First-principles data

MgGa$_2$O$_4$(001) (spinel structure)–Ag(111) interface by r2SCAN+rVV10 (remark: this method failed a lab check: a work of adhesion's change between two substrates) -> ideal work of separation (W$_{sep}$) 0.67 J/m^2, work of adhesion W$_{ad}$ (at most 2γ_metal) 0.67 J/m^2, θ$_c$ 117 deg
film of NbB(010) on ZrN(100) by r2SCAN+rVV10 -> separation work 5.61 J/m^2, shortest distance across the interface 2.21 Å, contact potential difference Φ(NbB) − Φ(ZrN) 1.85 eV
film of MoP(10-10) on Ca$_3$SnO(100) by r2SCAN+rVV10 (remark: this method failed a lab check: work of separation) -> separation work 1.39 J/m^2
film of SrCl$_2$(111) on HgI$_2$(001) by r2SCAN+rVV10 -> separation work 0.207 J/m^2, shortest distance across the interface 3.54 Å, interfacial dipole 0.259 eV